First-principles data

[GGA-PBEsol] W2Ru2GeSi7 [P4mm]: volume = 13.3 Å³/atom
[r2SCAN+rVV10] monoclinic Na₃AgSn₂S₆ (sodium silver tin sulfide) [C2/m]: volume = 20.5 Å³/atom